Simulation summary

r2SCAN run on tetragonal Sr2AgIn4Ga3 [P-4m2] finished: real part of the dielectric constant at a wavelength of 633 nm = -5.4, imaginary part of the relative permittivity at 633 nm = 30
r²SCANh run on orthorhombic Zn15PdTe15 [Pmn21] finished: net magnetic moment μ = 0.0 Bohr magnetons per atom